## lutetium orthoarsenate (LuAsO4) [I41/amd, no. 141]
PET-OMAD-S (machine-learned potential) results
volume of the conventional unit cell: 313.3 Å³
number of formula units Z: 4

## intermetallic V2Au [C2/m, no. 12]
PBEsol results
unit cell volume: 171.7 Å³
number of atoms in the cell: 12

## GdCoGe3 [I4mm]
PET-OMat-S (machine-learned potential) results
conventional cell volume: 181.0 Å³
number of atoms in the cell: 10

## SbAs [R3m]
r2SCAN+rVV10 results
volume of the conventional unit cell (hexagonal axes): 155.2 Å³
number of formula units Z: 3

## AlBAs2 [P-4m2]
r2SCAN+D3(BJ)-ATM results
volume of the conventional unit cell (Z = 2): 142.9 Å³

## columbium carbide (NbC) [P63/mmc, no. 194]
SevenNet-0 (machine-learned potential) results
volume of the unit cell (Z = 2): 45.61 Å³

## BST 50/50 (BaSrTi2O6) [Amm2, no. 38]
rigid-ion Morse (force field) results
remark: doubtful
unit cell volume (20 atoms): 249.0 Å³

## silver strontium tin chloride Ag2SrSnCl6 [R3, no. 146]
MACE-MPA-0 (machine-learned potential) results
unit cell volume (hexagonal axes, Z = 3): 863.5 Å³
volume per atom: 28.78 Å³

## LiNbN2 [I41md]
r2SCAN+rVV10 results
conventional cell volume (32 atoms): 335.0 Å³

## intermetallic CrRh [P4/mmm, no. 123]
r2SCAN+rVV10 results
cell volume (Z = 1): 25.00 Å³
volume per atom: 12.50 Å³

## tungsten chromium nitride WCrN2 [R3, no. 146]
r2SCAN results
unit cell volume (hexagonal axes): 328.7 Å³
number of atoms in the cell: 36

## orthorhombic diantimony triselenide [Pnma, no. 62]
MACE-MPA-0+D3(BJ) (machine-learned potential) results
cell volume: 547.5 Å³
number of formula units Z: 4

## L12 YPd3 [Pm-3m, no. 221]
PET-OMAD-S (machine-learned potential) results
unit cell volume: 66.71 Å³
number of atoms in the cell: 4

## zinc phosphide Zn2P [C2/m, no. 12]
PBEsol results
cell volume: 185.7 Å³
number of atoms in the cell: 12
volume per atom: 15.47 Å³

## neodymium platinum boride NdPt2B [P6222, no. 180]
r2SCAN results
cell volume V (Z = 3): 205.9 Å³

## europium silver oxide EuAg2O2 [I41/amd, no. 141]
PBE+U results
volume of the unit cell (Z = 4): 345.6 Å³